{"formula": "Li₂SnTeO₆", "sg": "No. 34", "case": "calculated at 300 K", "xc": "r2SCAN meta-GGA", "ω at 50% κph accumulation (100 nm grains) [cm⁻¹]": 67, "ω at 90% κph accumulation (100 nm grains) [cm⁻¹]": 231}
{"formula": "InCr₂F₆", "sg": "No. 5", "case": "calculated at 300 K", "xc": "r2SCAN+U", "ω at 50% κph accumulation (100 nm grains) [cm⁻¹]": 42, "ω at 90% κph accumulation (100 nm grains) [cm⁻¹]": 262}
{"formula": "KGe3As3", "sg": "Pnma", "case": "at 600 K", "xc": "r2SCAN+rVV10", "ω at 50% κph accumulation (100 nm grains) [cm⁻¹]": 52, "ω at 90% κph accumulation (100 nm grains) [cm⁻¹]": 119}
{"formula": "TbPS", "sg": "No. 62", "case": "calculated at 300 K", "xc": "r2SCAN meta-GGA", "ω at 50% κph accumulation (100 nm grains) [cm⁻¹]": 79, "ω at 90% κph accumulation (100 nm grains) [cm⁻¹]": 177}
{"formula": "Ba2Fe3O8", "sg": "P-1", "case": "at 300 K", "xc": "r2SCAN+U", "ω at 50% κph accumulation (100 nm grains) [cm⁻¹]": 62, "ω at 90% κph accumulation (100 nm grains) [cm⁻¹]": 404}
{"formula": "ZnMnCr₄Se₈", "sg": "No. 216", "case": "calculated at 300 K", "xc": "r2SCAN meta-GGA", "ω at 50% κph accumulation (100 nm grains) [cm⁻¹]": 61, "ω at 90% κph accumulation (100 nm grains) [cm⁻¹]": 134}
{"formula": "CsNdHgSe₃", "sg": "No. 63", "case": "calculated at 300 K", "xc": "r2SCAN+rVV10", "ω at 50% κph accumulation (100 nm grains) [cm⁻¹]": 35, "ω at 90% κph accumulation (100 nm grains) [cm⁻¹]": 91}
{"formula": "La₂CoAlO₆", "sg": "No. 148", "case": "calculated at 600 K", "xc": "r2SCAN+U", "ω at 50% κph accumulation (100 nm grains) [cm⁻¹]": 186, "ω at 90% κph accumulation (100 nm grains) [cm⁻¹]": 411}
{"formula": "Ca₂H₃Br", "sg": "No. 164", "case": "calculated at 300 K", "xc": "r2SCAN meta-GGA", "ω at 50% κph accumulation (100 nm grains) [cm⁻¹]": 84, "ω at 90% κph accumulation (100 nm grains) [cm⁻¹]": 237}
{"formula": "La(H₂PO₂)₃", "sg": "No. 2", "case": "calculated at 300 K", "xc": "r2SCAN meta-GGA", "ω at 50% κph accumulation (100 nm grains) [cm⁻¹]": 42}
{"formula": "ZnIn2CrO6", "sg": "P1", "case": "at 600 K", "xc": "r2SCAN+U", "ω at 50% κph accumulation (100 nm grains) [cm⁻¹]": 68, "ω at 90% κph accumulation (100 nm grains) [cm⁻¹]": 201}
{"formula": "LaRh₂O₆", "sg": "No. 162", "case": "calculated at 600 K", "xc": "r2SCAN meta-GGA", "ω at 50% κph accumulation (100 nm grains) [cm⁻¹]": 84, "ω at 90% κph accumulation (100 nm grains) [cm⁻¹]": 297}